When Ti₂Ta₂NbC₅ (space group R3m, No. 160) is calculated with r²SCAN, the ε2 at 3 eV excluding the intraband (Drude) term is 12 and the ε2 at 5 eV excluding the intraband (Drude) term is 11.

We ran r²SCAN on AgPdTe (space group F-43m) and found that its ε2 at 0.5 eV excluding the intraband (Drude) term is 10, its ε2 at 0.75 eV excluding the intraband (Drude) term is 15, its ε2 at 1 eV excluding the intraband (Drude) term is 16, its ε2 at 1.25 eV excluding the intraband (Drude) term is 11, its ε2 at 1.5 eV excluding the intraband (Drude) term is 3.9 and its ε2 at 2 eV excluding the intraband (Drude) term is 2.1.

We ran r2SCAN+rVV10 on NiGaTe (space group R3̄m, No. 166) and found that its ε2 at 0.5 eV excluding the intraband (Drude) term is 25, its ε2 at 0.75 eV excluding the intraband (Drude) term is 24, its ε2 at 1 eV excluding the intraband (Drude) term is 18, its ε2 at 1.25 eV excluding the intraband (Drude) term is 15, its ε2 at 1.5 eV excluding the intraband (Drude) term is 14 and its ε2 at 2 eV excluding the intraband (Drude) term is 13.

We ran r²SCAN on SrLaCu₂Si₂ (space group P3̄m1, No. 164) and found that its ε2 at 3 eV excluding the intraband (Drude) term is 9.8 and its ε2 at 5 eV excluding the intraband (Drude) term is 7.7.

When ScNiPtGa (space group P-3m1) is calculated with r²SCAN, the ε2 at 0.5 eV excluding the intraband (Drude) term is 73, the ε2 at 0.75 eV excluding the intraband (Drude) term is 45, the ε2 at 1 eV excluding the intraband (Drude) term is 26, the ε2 at 1.25 eV excluding the intraband (Drude) term is 22, the ε2 at 1.5 eV excluding the intraband (Drude) term is 20 and the ε2 at 2 eV excluding the intraband (Drude) term is 16.

We ran r²SCAN on Y₃Rh₂Ga₉ (space group Immm, No. 71) and found that its ε2 at 0.5 eV excluding the intraband (Drude) term is 30, its ε2 at 0.75 eV excluding the intraband (Drude) term is 21, its ε2 at 1 eV excluding the intraband (Drude) term is 30, its ε2 at 1.25 eV excluding the intraband (Drude) term is 26, its ε2 at 1.5 eV excluding the intraband (Drude) term is 34 and its ε2 at 2 eV excluding the intraband (Drude) term is 28.

We ran r²SCAN on ScNiC₂ (space group P4/nmm, No. 129) and found that its ε2 at 0.5 eV excluding the intraband (Drude) term is 17, its ε2 at 0.75 eV excluding the intraband (Drude) term is 12, its ε2 at 1 eV excluding the intraband (Drude) term is 13, its ε2 at 1.25 eV excluding the intraband (Drude) term is 16, its ε2 at 1.5 eV excluding the intraband (Drude) term is 20 and its ε2 at 2 eV excluding the intraband (Drude) term is 18.

When SrRu₂Ge₂ (space group I4/mmm, No. 139) is calculated with r²SCAN, the ε2 at 3 eV excluding the intraband (Drude) term is 11 and the ε2 at 5 eV excluding the intraband (Drude) term is 9.1.

When Mg₅Bi (space group R32, No. 155) is calculated with r²SCAN, the ε2 at 0.5 eV excluding the intraband (Drude) term is 131, the ε2 at 0.75 eV excluding the intraband (Drude) term is 68, the ε2 at 1 eV excluding the intraband (Drude) term is 54, the ε2 at 1.25 eV excluding the intraband (Drude) term is 53, the ε2 at 1.5 eV excluding the intraband (Drude) term is 52 and the ε2 at 2 eV excluding the intraband (Drude) term is 19.

When Ba₃Rh₂Sn₄ (space group C2/m, No. 12) is calculated with r²SCAN, the ε2 at 0.5 eV excluding the intraband (Drude) term is 36, the ε2 at 0.75 eV excluding the intraband (Drude) term is 26, the ε2 at 1 eV excluding the intraband (Drude) term is 24, the ε2 at 1.25 eV excluding the intraband (Drude) term is 19, the ε2 at 1.5 eV excluding the intraband (Drude) term is 17 and the ε2 at 2 eV excluding the intraband (Drude) term is 14.

We ran r²SCAN on La₂Ag₃Zn₄Ga (space group P4̄m2, No. 115) and found that its ε2 at 0.5 eV excluding the intraband (Drude) term is 134, its ε2 at 0.75 eV excluding the intraband (Drude) term is 59, its ε2 at 1 eV excluding the intraband (Drude) term is 36, its ε2 at 1.25 eV excluding the intraband (Drude) term is 29, its ε2 at 1.5 eV excluding the intraband (Drude) term is 19 and its ε2 at 2 eV excluding the intraband (Drude) term is 13.

When Cu₁₈Ga (space group R3̄, No. 148) is calculated with r²SCAN, the ε2 at 0.5 eV excluding the intraband (Drude) term is 52, the ε2 at 0.75 eV excluding the intraband (Drude) term is 14, the ε2 at 1 eV excluding the intraband (Drude) term is 5.8, the ε2 at 1.25 eV excluding the intraband (Drude) term is 3.0, the ε2 at 1.5 eV excluding the intraband (Drude) term is 1.9 and the ε2 at 2 eV excluding the intraband (Drude) term is 6.9.

We ran r²SCAN on WAs2 (space group Cmc21) and found that its ε2 at 0.5 eV excluding the intraband (Drude) term is 5.6, its ε2 at 0.75 eV excluding the intraband (Drude) term is 15, its ε2 at 1 eV excluding the intraband (Drude) term is 21, its ε2 at 1.25 eV excluding the intraband (Drude) term is 25, its ε2 at 1.5 eV excluding the intraband (Drude) term is 20 and its ε2 at 2 eV excluding the intraband (Drude) term is 18.

We ran r²SCAN on LaPtAl6 (space group P4/mmm) and found that its ε2 at 0.5 eV excluding the intraband (Drude) term is 45, its ε2 at 0.75 eV excluding the intraband (Drude) term is 43, its ε2 at 1 eV excluding the intraband (Drude) term is 33, its ε2 at 1.25 eV excluding the intraband (Drude) term is 29, its ε2 at 1.5 eV excluding the intraband (Drude) term is 26 and its ε2 at 2 eV excluding the intraband (Drude) term is 23.

When UPb (space group I4₁/amd, No. 141) is calculated with r²SCAN, the ε2 at 0.5 eV excluding the intraband (Drude) term is 46, the ε2 at 0.75 eV excluding the intraband (Drude) term is 35, the ε2 at 1 eV excluding the intraband (Drude) term is 31, the ε2 at 1.25 eV excluding the intraband (Drude) term is 26, the ε2 at 1.5 eV excluding the intraband (Drude) term is 25 and the ε2 at 2 eV excluding the intraband (Drude) term is 26.

When Sr2Ni4InSb3 (space group P-4m2) is calculated with r²SCAN, the ε2 at 0.5 eV excluding the intraband (Drude) term is 45, the ε2 at 0.75 eV excluding the intraband (Drude) term is 27, the ε2 at 1 eV excluding the intraband (Drude) term is 22, the ε2 at 1.25 eV excluding the intraband (Drude) term is 15, the ε2 at 1.5 eV excluding the intraband (Drude) term is 14 and the ε2 at 2 eV excluding the intraband (Drude) term is 10.

We ran r²SCAN on CrCo2Zn2 (space group I4/mmm) and found that its ε2 at 3 eV excluding the intraband (Drude) term is 24 and its ε2 at 5 eV excluding the intraband (Drude) term is 8.4.

We ran r²SCAN on Ca3Pd9AuB2 (space group P-3m1) and found that its ε2 at 0.5 eV excluding the intraband (Drude) term is 29, its ε2 at 0.75 eV excluding the intraband (Drude) term is 30, its ε2 at 1 eV excluding the intraband (Drude) term is 24, its ε2 at 1.25 eV excluding the intraband (Drude) term is 23, its ε2 at 1.5 eV excluding the intraband (Drude) term is 29 and its ε2 at 2 eV excluding the intraband (Drude) term is 22.

We ran r²SCAN on Li₂In₅ (space group P4/mbm, No. 127) and found that its ε2 at 0.5 eV excluding the intraband (Drude) term is 214, its ε2 at 0.75 eV excluding the intraband (Drude) term is 92, its ε2 at 1 eV excluding the intraband (Drude) term is 54, its ε2 at 1.25 eV excluding the intraband (Drude) term is 35, its ε2 at 1.5 eV excluding the intraband (Drude) term is 25 and its ε2 at 2 eV excluding the intraband (Drude) term is 13.

We ran r²SCAN on La₃Cu₄Zn₄ (space group Immm, No. 71) and found that its ε2 at 3 eV excluding the intraband (Drude) term is 6.8 and its ε2 at 5 eV excluding the intraband (Drude) term is 5.4.

When SmRhIn₂ (space group Cmcm, No. 63) is calculated with r²SCAN, the ε2 at 0.5 eV excluding the intraband (Drude) term is 61, the ε2 at 0.75 eV excluding the intraband (Drude) term is 35, the ε2 at 1 eV excluding the intraband (Drude) term is 23, the ε2 at 1.25 eV excluding the intraband (Drude) term is 20, the ε2 at 1.5 eV excluding the intraband (Drude) term is 19 and the ε2 at 2 eV excluding the intraband (Drude) term is 17.

When Ho₃Rh₉Sn₃Si₂ (space group P6̄2m, No. 189) is calculated with r²SCAN, the ε2 at 3 eV excluding the intraband (Drude) term is 11 and the ε2 at 5 eV excluding the intraband (Drude) term is 10.

When orthorhombic NiGe (space group Pnma) is calculated with r²SCAN, the ε2 at 3 eV excluding the intraband (Drude) term is 14 and the ε2 at 5 eV excluding the intraband (Drude) term is 13.

When Sr5AgIn4 (space group P4/mmm) is calculated with r²SCAN, the ε2 at 0.5 eV excluding the intraband (Drude) term is 47, the ε2 at 0.75 eV excluding the intraband (Drude) term is 28, the ε2 at 1 eV excluding the intraband (Drude) term is 17, the ε2 at 1.25 eV excluding the intraband (Drude) term is 17, the ε2 at 1.5 eV excluding the intraband (Drude) term is 14 and the ε2 at 2 eV excluding the intraband (Drude) term is 8.6.